Computed values

r2SCAN with spin–orbit coupling predicts that electrons in LiBeN [P21/c] has a Seebeck coefficient α for a doping density of 1e+18/cm³ at 900 K of -573 μV K⁻¹, a Seebeck coefficient α for a doping density of 1e+19/cm³ at 900 K of -376 μV K⁻¹ and a Seebeck coefficient α for a doping density of 1e+20/cm³ at 900 K of -189 μV K⁻¹.